Q: What does MACE-MPA-0 (machine-learned potential) give for V5Ru (Cmmm)?
A: The conventional cell volume is 162.3 Å³ and the number of formula units Z is 2.

Q: What does HSE12s+SOC give for MoAlSi (Fdd2)?
A: The conventional cell volume is 335.5 Å³, the number of atoms in the cell is 24 and the volume per atom is 13.98 Å³.

Task: estimate the PET-MAD-S 1.6 (machine-learned potential) result for In4N2PAs (P-42m).
Answer: conventional cell volume (Z = 1) 165.9 Å³

Q: What does LDA give for MgHg2S3 (Imm2)?
A: The conventional cell volume is 287.3 Å³ and the number of formula units Z is 2.

Task: estimate the revPBE result for CsNbB₂O₆ (No. 31).
Answer: conventional cell volume 323.8 Å³ and number of formula units Z 2

Q: What does PET-OMat-S (machine-learned potential) give for WFe₃ (No. 63)?
A: The conventional cell volume is 199.4 Å³, the number of atoms in the cell is 16 and the volume per atom is 12.46 Å³.

Q: What does PBE give for Co₂Hf₃Sn₄ (No. 8)?
A: The conventional cell volume (Z = 4) is 726.1 Å³.

Q: What does vdW-DF-C09 give for InGa3PBi3 (Pmm2)?
A: The conventional cell volume (8 atoms) is 243.3 Å³.